1. RbBaI3 (R-3): DFT-r2SCAN net magnetic moment 0.00 μB/formula unit
2. LiLaCrO4 (P4/nmm): DFT-r2SCAN net magnetic moment 0.00 μB/formula unit
3. Na2CrMnAs2 (Pccm): DFT-r2SCAN net magnetic moment 0.00 μB/formula unit
4. Ni2GaS3 (Cc): DFT-r2SCAN net magnetic moment 0.00 μB/formula unit